Computed values

| Crystal | Symmetry | Functional | Remark | Result |
|---|---|---|---|---|
| Sr$_2$VO$_4$ | P2$_1$/c | r2SCAN+U | - | volume of the conventional unit cell 424.2 Å³; number of formula units Z 4; volume per atom 15.15 Å³ |
| CuSnBi | F$\bar{4}$3m | PBEsol+D3(BJ) | - | conventional cell volume (Z = 4) 271.8 Å³ |
| Ba2GeSe4 | P21/m | r2SCAN+rVV10 | - | volume of the unit cell 429.5 Å³; number of atoms in the cell 14; volume per atom 30.68 Å³ |
| La$_2$Cu$_3$Ga$_4$Al | P$\bar{4}$m2 | r²SCAN | - | cell volume (Z = 1) 187.2 Å³ |
| Pd2NiSn4 | R-3m | r²SCAN | - | volume of the conventional unit cell (hexagonal axes, 21 atoms) 424.8 Å³ |
| Sc$_2$IrNi | Cmmm | r²SCAN | - | volume of the conventional unit cell 128.9 Å³; number of atoms in the cell 8 |
| CuNi$_3$O$_7$ | P$\bar{1}$ | r²SCAN | - | unit cell volume (Z = 2) 213.0 Å³ |
| NbTiS$_2$Se$_2$ | C2/m | r2SCAN+rVV10 | - | cell volume 246.6 Å³; number of atoms in the cell 12 |
| Nb$_2$MoPt | Fm$\bar{3}$m | TM | - | volume of the conventional unit cell (Z = 4) 264.4 Å³ |
| SiGeN$_2$O | P2$_1$ | PBE | - | unit-cell volume (10 atoms) 131.8 Å³ |
| C6H3N2Cl | P1 | r2SCAN+D4 | - | cell volume V 148.8 Å³; number of formula units Z 1 |
| Au$_2$TiAl | Fm$\bar{3}$m | r²SCAN | - | unit cell volume (16 atoms) 263.5 Å³ |
| Ni$_2$AlSiGe$_2$ | P1 | r²SCAN | - | unit cell volume (12 atoms) 165.9 Å³ |
| MnAg$_3$ | I4/mmm | PBEsol | not the ground state | cell volume (16 atoms) 259.7 Å³ |
| orthorhombic Ca$_2$Sn | - | PBE | - | unit cell volume 384.8 Å³; number of formula units Z 4 |
| Ge2Te3 | C2 | r²SCAN | - | unit-cell volume (Z = 4) 719.4 Å³ |
| MoAu$_3$ | I4/mmm | EAM (force field) | doubtful: it relaxed to a cell whose proportions differ from the given one's by over 8% | cell volume 137.9 Å³; number of formula units Z 2 |
| K3Nb2S11 | C2/c | PET-OMAD-S (machine-learned potential) | - | unit cell volume (128 atoms) 3306 Å³; volume per atom 25.83 Å³ |
| Ta16GaC8As7 | P-6m2 | r²SCAN | - | unit cell volume (32 atoms) 453.8 Å³; volume per atom 14.18 Å³ |
| ZrTe | P$\bar{6}$m2 | r²SCAN | - | volume of the unit cell (2 atoms) 48.52 Å³ |
| FeB-type TiB | - | r²SCAN | - | cell volume V 84.89 Å³; number of formula units Z 4 |
| BaNi2As2 | C2/m | PBEsol | - | unit-cell volume 194.6 Å³; number of formula units Z 2 |
| Cd$_2$ZnSe$_3$ | Cmc2$_1$ | PBEsol | - | volume of the conventional unit cell 626.0 Å³; number of atoms in the cell 24; volume per atom 26.08 Å³ |
| OsAl$_3$ | P4$_2$/mnm | r²SCAN | - | volume of the conventional unit cell 281.6 Å³; number of atoms in the cell 16; volume per atom 17.60 Å³ |
| HgCdSBr | Cmmm | vdW-DF3-opt2 | - | conventional cell volume (Z = 8) 866.6 Å³; volume per atom 27.08 Å³ |
| Zr$_3$Ni$_4$As$_2$Sb$_2$ | I$\bar{4}$2m | HSE06 | - | unit cell volume (22 atoms) 407.7 Å³; volume per atom 18.53 Å³ |
| MoNb$_2$Al$_9$ | Fmmm | PBEsol | - | unit-cell volume 737.6 Å³; number of atoms in the cell 48 |
| Hf2ZrTaO8 | Pmm2 | MACE-MPA-0 (machine-learned potential) | - | conventional cell volume (12 atoms) 134.8 Å³; volume per atom 11.24 Å³ |
| HfSc$_3$Zn$_8$ | P3m1 | PBEsol | - | unit cell volume 193.1 Å³; number of atoms in the cell 12 |
| LiVO$_3$ | P2$_1$/c | r2SCANh | - | unit cell volume 469.2 Å³; number of formula units Z 8 |
| GaAlP$_2$ | P3m1 | LDA | - | unit cell volume 80.34 Å³; number of formula units Z 1 |
| RbAlSiO4 | Pna21 | r²SCAN | - | unit cell volume 429.2 Å³; number of formula units Z 4 |